Simulation summary

When ordered Ge0.125Si0.875 [I-42m] is calculated with GFN1-xTB (tight binding), the cell volume (16 atoms) is 356.6 Å³. When ordered MoAs0.5P0.5 [Pmc2_1] is calculated with DFT (PBE), the volume of the conventional unit cell is 124.4 Å³ and the number of atoms in the cell is 8. We ran DFT (PBEsol) on SnZn4SSe4 [R3m] and found that its unit cell volume (hexagonal axes) is 714.4 Å³ and its number of formula units Z is 3. When TaAs [P-6m2] is calculated with PET-OMat-S (machine-learned potential), the cell volume V (Z = 1) is 35.25 Å³ and the volume per atom is 17.63 Å³. When Cd2HgTe3 [I-4m2] is calculated with SevenNet-0 (machine-learned potential), the conventional cell volume (Z = 2) is 439.3 Å³. When Ni2AgCu2Al5 [C2/m] is calculated with SevenNet-0 (machine-learned potential), the unit cell volume (20 atoms) is 287.6 Å³. We ran r2SCAN meta-GGA on Hf3Nb3Mo3C8 [P31m] and found that its conventional cell volume (17 atoms) is 201.3 Å³. We ran r2SCAN meta-GGA on HfNi5 [P6/mmm] and found that its unit cell volume (Z = 1) is 74.10 Å³. We ran DFT-LDA on HfZr4Hg [P4/mmm] and found that its conventional cell volume (Z = 1) is 125.5 Å³ and its volume per atom is 20.92 Å³. When La3Rh2Ag2Si4 [Immm] is calculated with r2SCAN meta-GGA, the volume of the unit cell is 453.6 Å³ and the number of atoms in the cell is 22. When Na2UO4 [Pbam] is calculated with HSE06 hybrid DFT, the cell volume (Z = 2) is 195.4 Å³. We ran PET-OMAD-S (machine-learned potential) on Si2Ge [P4_32_12] and found that its unit cell volume is 219.0 Å³ and its number of formula units Z is 4.